Calculated properties

compound  space group  method  remark  ScGe2SbSe5–ScGe2SbS5 mixing energy (Cm endmembers as reference) [meV per atom]
ScGe2SbSe2S3  Cm  DFT (r2SCAN)  doubtful: the cell and its end members may not have kept one structure  4.105